Computed values

According to r2SCAN+rVV10, Cd2 Hg1 Se3 (space group Cc, no. 9) has a 50 K vibrational entropy of 64.8 J/(mol K), a 100 K vibrational entropy of 129.6 J/(mol K), a 200 K vibrational entropy of 219.0 J/(mol K), a 298 K vibrational entropy of 276.0 J/(mol K), a 600 K vibrational entropy of 378.6 J/(mol K) and a 1000 K vibrational entropy of 454.8 J/(mol K). At the r2SCAN level, HfZr3H8 (space group I4/mmm) shows an α$_V$/3 (300 K) of 5.585 ×10⁻⁶ K⁻¹, a mode-averaged Grüneisen parameter at T = 300 K of 1.301, an isobaric heat capacity at 300 K of 119.57 J/(mol K) and a S_298.15 of 142.0 J/(mol K). According to r2SCAN, Cr2 Na1 Se4 (space group P2/m, no. 10) has an E_above_hull of 16 meV per atom, a cohesive energy of 3.51 eV/atom, a density of states at the Fermi energy of 0.34 per eV per atom, a Sommerfeld constant without mass enhancement of 5.67 mJ/(mol K²) and a mass density of 4.60 g cm⁻³. According to r2SCAN, SrV4O8 (space group C2/m) has an E_above_hull of 83 meV per atom, a cohesive energy of 6.06 eV/atom, a density of states at the Fermi energy of 0.12 per eV per atom, a Sommerfeld constant without mass enhancement of 3.6 mJ/(mol K²) and a mass density of 4.01 g cm⁻³. At the r2SCAN+rVV10 level, Br1 C1 Gd1 (space group C2/m, no. 12) shows an E_above_hull of 0.0 meV per atom, a cohesive energy of 5.76 eV/atom, a density of states at the Fermi energy of 0.28 per eV per atom, a Sommerfeld constant without mass enhancement of 1.98 mJ/(mol K²) and a mass density of 6.25 g cm⁻³. At the r2SCAN+rVV10 level, defect chalcopyrite CdIn$_2$Te$_4$ (space group I-4, no. 82) shows a Cv (T = 50 K) of 91.0 J/(mol K), a Cv (T = 100 K) of 140.7 J/(mol K), a Cv (T = 200 K) of 164.5 J/(mol K), a Cv (T = 298 K) of 170.1 J/(mol K), a Cv (T = 600 K) of 173.6 J/(mol K) and a Cv (T = 1000 K) of 174.3 J/(mol K). At the r2SCAN level, Fe6 In1 Y12 (space group Im-3, no. 204) shows an E_above_hull of 83 meV per atom, a cohesive energy of 4.22 eV/atom, a density of states at the Fermi energy of 0.84 per eV per atom, a Sommerfeld constant without mass enhancement of 37.6 mJ/(mol K²) and a mass density of 5.29 g cm⁻³. According to r2SCAN, As1 Pd1 Ru1 (space group F-43m, no. 216) has an E_above_hull of 85 meV per atom, a cohesive energy of 4.65 eV/atom, a density of states at the Fermi energy of 0.43 per eV per atom, a Sommerfeld constant without mass enhancement of 3.03 mJ/(mol K²) and a mass density of 9.89 g cm⁻³. According to r2SCAN+rVV10, non-crystalline 38.9In$_2$O$_3$–36.1SnO$_2$–25SiO$_2$ (mol%) (remark: a learned potential made the glass) has a vibrational entropy at 300 K of 2.42 k_B per atom and a zero-point energy of 71.2 meV per atom. According to r2SCAN+rVV10, Ca1 Se6 Sr5 (space group C2/m, no. 12) has a 50 K vibrational entropy of 55 J/(mol K), a 100 K vibrational entropy of 179 J/(mol K), a 200 K vibrational entropy of 358 J/(mol K), a 298 K vibrational entropy of 472 J/(mol K), a 600 K vibrational entropy of 677 J/(mol K) and a 1000 K vibrational entropy of 829 J/(mol K). According to r2SCAN, Ba2Pt4AgSb3 (space group P-4m2) has an E_above_hull of 0.0 meV per atom, a cohesive energy of 4.54 eV/atom, a density of states at the Fermi energy of 0.41 per eV per atom, a Sommerfeld constant without mass enhancement of 9.7 mJ/(mol K²), a mass density of 10.66 g cm⁻³ and a formation energy E$_f$ calculated with spin–orbit coupling (SOC) of -0.772 eV/atom. According to PBEsol+DMFT, As1 Mo1 P1 Ta1 (space group Imm2, no. 44) (under uniaxial strain of +1.5% in the [100] direction) has an electronic specific-heat coefficient γ of 3.660 mJ/(mol K²).